Simulation summary

## CuMnP2Se6 (space group C2, #5)
r2SCAN+rVV10 results
work function W of the 2D sheet: 5.48 eV
net magnetisation M of the isolated layer: 4 μB per formula unit
monolayer thickness between outermost atomic centers: 3.47 Å
repeat distance per layer in the bulk: 6.68 Å
shortest interlayer contact: 3.89 Å